Computed values

crystal	symmetry	functional	ħω_p (intraband, unscreened) [eV]	minimum unscreened plasma energy over polarizations [eV]	plasmonic FOM (−Re ε/Im ε) at 633 nm	solar absorptivity of the opaque material [%]	visible light transmittance of a 10 nm film [%]	mean imaginary part of the interband dielectric function from 800 to 2500 nm
orthorhombic Rh3Te2	No. 63	r²SCAN	3.73	3.04	0.03	41	24	34